We ran r2SCAN+D4 on Sc2Te5O13 (P-1) and found that its conventional cell volume is 563.6 Å³ and its number of formula units Z is 2.
We ran DFT (LDA) on antifluorite Mg2Sn (Fm-3m) and found that its conventional cell volume is 301.2 Å³ and its number of atoms in the cell is 12.
When CsPbTlBr6 (P312) is calculated with hybrid DFT (HSE06), the conventional cell volume (9 atoms) is 400.3 Å³ and the volume per atom is 44.48 Å³.
When PrN2 (C2/c) is calculated with DFT (r2SCAN), the conventional cell volume (Z = 4) is 172.6 Å³.
We ran MACE-MPA-0+D3(BJ) (machine-learned potential) on NaBiHfTiO6 (F-43m) and found that its conventional cell volume is 504.4 Å³ and its number of atoms in the cell is 40.
When CsCl-type SmTl is calculated with DFT (PBEsol), the conventional cell volume (2 atoms) is 58.17 Å³ and the volume per atom is 29.09 Å³.
We ran DFT (PBE) on GaAl2AsSb2 (P3m1) and found that its conventional cell volume is 167.2 Å³, its number of atoms in the cell is 6 and its volume per atom is 27.87 Å³.
When Ce3Al (Pm-3m) is calculated with DFT (r2SCAN), the conventional cell volume (Z = 1) is 106.6 Å³.
We ran vdW-DF3-opt2 on hexagonal CdSe and found that its conventional cell volume is 115.3 Å³ and its number of formula units Z is 2.
When RhPdO2 (R-3m) is calculated with DFT (PBEsol), the conventional cell volume (hexagonal axes, 12 atoms) is 141.6 Å³.
When CaCd2As2 (P-3m1) is calculated with PET-MAD-S 1.6 (machine-learned potential), the conventional cell volume is 121.1 Å³ and the number of formula units Z is 1.
We ran PBE+U on Mn4Sn2O9F2 (C2/m) and found that its conventional cell volume is 403.9 Å³ and its number of atoms in the cell is 34.